Simulation summary

With EAM (force field), we obtain for CoAgCu5 [R3m] an elastic constant C44 of 24.95 GPa, a Poisson's ratio (Hill average) of 0.386, a longitudinal speed of sound in a polycrystal of 4.234 km/s, a transverse speed of sound in a polycrystal of 1.825 km/s and an elastic Debye temperature of 262.8 K.